Sc2Ir6P in Fm-3m / r²SCAN / E above hull 40 meV/atom / E_coh per atom 6.77 eV per atom / density of states at the Fermi energy 0.42 per eV per atom / γ_band 8.82 mJ/(mol K²) / volumetric mass density 15.19 g/cm³ / spin-orbit-corrected formation energy per atom -0.713 eV per atom